First-principles data

| Formula | Space group | Functional | Remark | Result |
|---|---|---|---|---|
| orthorhombic KPtPaSe<sub>3</sub> | Cmcm | r2SCAN+rVV10 | - | total magnetic moment 0.00 μB/formula unit |
| MnCoPd3Ni3 | P-4m2 | PBE | another spin order may be lower | total magnetic moment 8.88 μB per formula unit |
| Sr2CdAs2 | Cmc21 | HSE06 | - | total spin moment 0.00 μB/formula unit |
| monoclinic IrPt<sub>3</sub>Ge<sub>4</sub> | P2<sub>1</sub>/m | r2SCAN | - | total spin moment 0.00 μB per formula unit |
| rhombohedral Tl<sub>6</sub>PbBr<sub>8</sub> | R-3 | r2SCAN+rVV10 | - | total magnetic moment 0.00 μB per formula unit |
| orthorhombic Gd<sub>3</sub>GaS<sub>6</sub> | Cmc2<sub>1</sub> | r2SCAN | the magnetic order is undecided | total spin moment 0.00 μB/formula unit |
| SrMnSbAs | Imm2 | r2SCAN | - | net magnetic moment per formula unit 0.00 μB |
| rhombohedral La<sub>3</sub>Ru<sub>7</sub> | R-3m | r2SCAN | - | net moment 0.00 μB per formula unit |
| A15 Ti<sub>3</sub>Ir | Pm-3n | r2SCAN+rVV10 | - | net magnetic moment 0.34 μB per formula unit |
| Co3Sb2O6 | P-1 | r2SCAN+U | the magnetic order is undecided | net moment 3.00 μB/formula unit |
| orthorhombic FeVO<sub>2</sub>(OH)<sub>2</sub> | Fdd2 | r2SCAN+U | - | total magnetic moment 0.00 μB/formula unit |
| LiRhSeS | P3m1 | r2SCANh | - | net magnetic moment per formula unit 0.00 μB |